Computed values

| Compound | Symmetry | Theory | Result |
|---|---|---|---|
| FeCo2 | P4/mmm | DFT-r2SCAN | max. atomic moment 3.01 Bohr magnetons; magnetization 2.30 T; spin polarization ratio at the Fermi energy (absolute value) 62 %; min(E_non-FM) − E_FM 219 meV per magnetic atom |
| BeMn3O4 | P-43m | r2SCAN+U | max. atomic moment 3.98 Bohr magnetons; magnetization 0.00 T; min(E_non-FM) − E_FM -199.4 meV per magnetic atom |